Np₂HgBr₆ (No. 162) by r2SCAN+rVV10 -> E_form -1.56 eV/atom
Zr₂SrBaO₆ (No. 65), holes in the valence band by r2SCAN + spin-orbit coupling -> S at carrier concentration 1e+18 cm⁻³ and T = 900 K 855 uV/K, S at carrier concentration 1e+19 cm⁻³ and T = 900 K 657 uV/K, S at carrier concentration 1e+20 cm⁻³ and T = 900 K 459 uV/K, S at carrier concentration 1e+21 cm⁻³ and T = 900 K 265 uV/K
SnCs₂Te₃ (No. 2) by r2SCAN -> mass density 4.30 g/cm^3, formation energy ΔEcp relative to the most competing phases -8 meV/atom, cohesive energy per atom 2.79 eV/atom
Na6CdGe2 (C2/m) by r2SCAN -> E_form -0.15 eV/atom
Ag₃TlCl₂F₆ (No. 12) by r2SCAN -> Tl 6s orbital occupancy per atom 0.7, Tl 6s-band center vs. VBM (occupied states) -6.19 eV, Tl 6p orbital occupancy per atom 0.5, Tl 6p-band center vs. VBM (occupied states) -4.05 eV, Ag 4d orbital occupancy per atom 9.6, Ag 4d-band center vs. VBM (occupied states) -2.46 eV
Cu₂Rb₅KBr₄ (No. 12) by PET-MAD-S 1.6 (machine-learned potential) -> bulk modulus 11 GPa
Gd₂Si₀.₅Ge₀.₅O₅ (No. 14), configurationally random alloy by r2SCAN -> average magnitude of the local Gd spin moment (atomic spheres) 6.86 μB
Sr3ScP3 (P21/c), Sr vacancy, site 4e at 0.31 0.74 0.79 by r2SCAN+rVV10 with HSE06 band edges (remark: further charges may be stable) -> zero-phonon line for electron capture in charge state -1 1.61 eV, relaxation energy E_rel (electron capture, initial charge -1) 0.40 eV, average phonon energy ⟨ħω⟩ for electron trapping at a defect of charge -1 26 meV, lower bound to the Huang-Rhys S factor for electron capture at a centre in charge state -1 15.5, configuration-coordinate crossing-point barrier for electron capture by the -1 charge state 0.93 eV, photoluminescence peak energy for radiative recombination of a conduction-band electron with the defect in charge state -1 1.22 eV
BiMg₂SrSb (No. 156), evaluated at temperature T = 300 K by r2SCAN+rVV10 -> lattice thermal conductivity along the a axis within a single 100 nm grain 3.6 W/mK, intragranular κ_lat along the b axis (grain size 100 nm) 3.6 W/mK, κL along c in a single 100 nm grain 2.6 W/mK
B2 YAl by PET-MAD-S 1.6 (machine-learned potential) -> bulk modulus 60 GPa
La₂RbC₆O₆N₆Cl (No. 176) by r2SCAN -> mean atomic volume 13.3 Å³/atom
Cr₆HfP₄ (No. 187) by PBEsol -> bulk modulus 239 GPa
Al₂Au₃CuZr₂ (No. 156) by r2SCAN -> average atomic basin volume of zirconium from Bader analysis 14.3 Å3, average atomic basin volume of copper from Bader analysis 16.3 Å3, average atomic basin volume of gold from Bader analysis 25.7 Å3, average atomic basin volume of aluminum from Bader analysis 9.8 Å3
γ-MoCuO₄ by r2SCAN -> stiffness matrix element C11 233 GPa, stiffness matrix element C12 71.9 GPa, stiffness matrix element C13 103 GPa, stiffness matrix element C22 95.1 GPa, stiffness matrix element C23 75.6 GPa, stiffness matrix element C33 186 GPa
LaKFr₂Br₆ (No. 225) by HSE06 -> calculated direct band gap 5.30 eV, calculated SOC-corrected band gap 5.19 eV, calculated smallest direct gap including spin–orbit coupling (SOC) 5.19 eV
Pa₂Li₃NaTe₆ (No. 12) by HSE06 -> calculated direct band gap 1.47 eV